Computed values

Ba3ZnP3 (Cmce) was studied in r2SCAN+rVV10, where its magnetic moment equals 0.08 μB per atom.